When Co (cobalt) (Im-3m) is calculated with revPBE, the cell volume V is 22.77 Å³ and the number of atoms in the cell is 2.

We ran DFT (r2SCAN) on Zn2NiCa2P3 (P63/mmc) and found that its unit cell volume (16 atoms) is 294.9 Å³ and its volume per atom is 18.43 Å³.

We ran DFT-PBEsol on L10 NiFe (P4/mmm) and found that its volume of the unit cell is 21.71 Å³ and its number of atoms in the cell is 2.

When MgPb3SeTe3 (R3m) is calculated with PET-MAD-S 1.6 (machine-learned potential), the unit cell volume (hexagonal axes, 24 atoms) is 974.6 Å³.

We ran DFT (r2SCAN) on Y2RuSi (Amm2) and found that its cell volume V (8 atoms) is 175.3 Å³ and its volume per atom is 21.91 Å³.

When LaYO3 (lanthanum yttrium oxide) (P21/m) is calculated with r2SCAN+D3(BJ), the unit-cell volume is 185.2 Å³ and the number of formula units Z is 2.

When Cu2CdGeS4 (copper cadmium germanium sulfide) (Fmm2) is calculated with hybrid DFT (HSE06), the unit cell volume (Z = 4) is 642.7 Å³.

When Zr2Sc3Na3Se10 (Cm) is calculated with r2SCAN+rVV10, the unit-cell volume (36 atoms) is 914.4 Å³.

We ran SevenNet-0 (machine-learned potential) on α-quartz germanium oxide (P3221) and found that its unit cell volume is 128.9 Å³ and its number of formula units Z is 3.

We ran DFT (r2SCAN) on ZnPtZr (Pnma) and found that its cell volume (Z = 4) is 209.0 Å³.

When SnPt2Te6 (P-3m1) is calculated with PBE+D3(BJ), the cell volume V (Z = 1) is 234.0 Å³.

When Sc2C (discandium carbide) (R-3m) is calculated with DFT (LDA), the cell volume (hexagonal axes) is 151.1 Å³ and the number of formula units Z is 3.